Computed values

With a learned potential, harmonic, at constant volume, without any electrons' part, on a structure that the potential relaxed and DFT didn't, we obtain for LaMgNi2Ge2 in P-3m1 a lattice specific heat Cv at 298 K (harmonic phonons, ML potential) of 140.4 J/(mol K).